First-principles data

GaCr4C2S [P-6m2, hexagonal]
functional: DFT (r2SCAN)
formation energy: -0.26 eV per atom

WV [Fd-3m, cubic]
functional: DFT (r2SCAN)
formation energy: -0.08 eV per atom